Computed values

compound & method & remark & result \\
\hline
monolayer MoSSe (S side down) on Co(0001) & r²SCAN+rVV10 with HSE06 band edges & this method failed a lab check: a barrier's change between two contacts, against spectra & n-type Schottky barrier 0.560 eV; p-type Schottky barrier 1.39 eV \\
VSe$_{2}$ contact to single-layer h-BN & r²SCAN+rVV10 with HSE06 band edges & - & n-type Schottky barrier 4.043 eV; p-type Schottky barrier 1.578 eV \\
NbSe$_{2}$ contact to single-layer WSSe (S side down) & r²SCAN+rVV10 with HSE06 band edges & this method failed a lab check: a barrier's change between two contacts, against spectra & n-type Schottky barrier 1.45 eV; p-type Schottky barrier 0.479 eV \\
Ru on top of InAs (110) & r²SCAN with HSE06 band edges & this method failed a lab check: a barrier's change between two contacts on one III–V crystal; this method failed a lab check: a barrier's change between two nitrides or other such compounds on Si or Ge & n-type Schottky barrier -0.63 eV; p-type Schottky barrier 0.88 eV \\
Pt$_{2}$Si (100) on top of CrN (100) & r²SCAN+rVV10 with HSE06 band edges & this method failed a lab check: a barrier's change between two metals on one substrate & n-type Schottky barrier 0.69 eV; p-type Schottky barrier 0.92 eV \\
Fm-3m Al(100) on P21/c ZnAs2(100) & r²SCAN+rVV10 with HSE06 band edges & this method failed a lab check: a barrier's change between two metals on one substrate & n-type Schottky barrier 0.480 eV; p-type Schottky barrier 0.400 eV \\
K (110) on top of AlSb (110) & r²SCAN+rVV10 with HSE06 band edges & this method failed a lab check: a barrier's change between two metals on one substrate & n-type Schottky barrier 1.05 eV; p-type Schottky barrier 0.50 eV \\
amorphous Ba0.7Si0.3O1.3 on 4H-SiC & r²SCAN with hybrid band edges & a learned potential made the glass; this method failed a lab check: barrier for electrons & conduction band offset ΔE$_{c}$ (positive if lower in 4H-SiC) 1.007 eV \\